Compound; Space group; System; Method; Remark; Result; lab value
tetragonal MgAg2GeO4; I-4; -; r2SCAN; -; volume per atom 13.7 Å³/atom; -
Pt4Ag; R-3m; -; r2SCAN; -; "5d orbital population per Pt atom (occupied states) 9.0; band center ε_5d − EF of occupied Pt states -3.20 eV; 4d orbital population per Ag atom (occupied states) 9.8; band center ε_4d − EF of occupied Ag states -4.49 eV"; -
monoclinic EuCl2F; C2/c; -; r2SCAN; -; "ΔE_hull 31 meV/atom; cohesion energy 4.25 eV atom⁻¹; mass density 4.59 g/cm³"; -
orthorhombic Ga2NiBa; Cmcm; -; PET-OMat-S (machine-learned potential); -; volume per atom 22.5 Å³/atom; -
tysonite-type bismuth trifluoride; -; -; r2SCAN; -; mass density 8.60 g/cm³; BiF3 (phase not stated): density 8.3 g/cm³
cubic Ba2NaBrO6; Fm-3m; -; HSE06; -; computed VBM–CBM gap 2.78 eV; -
monoclinic Cu2KIBrCl; P21/m; -; r2SCAN+rVV10; -; "4p orbital population per Br atom (occupied states) 5.6; bromine 4p band centre (filled states only, valence band top at zero) -2.87 eV; 3p orbital population per Cl atom (occupied states) 5.7; chlorine 3p band centre (filled states only, valence band top at zero) -3.53 eV"; -
trigonal Nb4CN3; P-3m1; -; PBEsol; -; "density of states within about 0.2 eV of the Fermi energy 0.303 states/eV per atom; shear modulus (VRH average) 199.6 GPa; Young's modulus E in the Hill approximation 499.0 GPa; C11 607.3 GPa; C12 209.4 GPa; C13 172.8 GPa"; -
orthorhombic TiPSe; Immm; -; r2SCAN; metallic, and in good metals electrons carry most of the heat; "Pugh's ductility index (B/G) 1.35; speed of sound (longitudinal) 6.69 km/s; shear sound velocity 4.08 km/s; average sound velocity 4.51 km/s; ΘD 526 K; minimum lattice contribution to the thermal conductivity 1.3 W/(m K)"; -
BaSn; Cmcm; (001) surface, ending in half a plane of BaSn over BaSn; r2SCAN; -; average surface stress (fxx + fyy)/2 (positive in tension) 0.6 N/m; -
cuspidine-type Ga2Pr4O9; -; self-trapped hole (STH); r2SCAN; -; "polaron stabilization energy 0.74 eV; energy level above the valence band maximum 2.00 eV; strain energy of the distorted lattice 1.26 eV"; -
cubic sodium bismuthide; -; -; r2SCAN+rVV10; -; effective mass of electrons 0.04 mₑ; -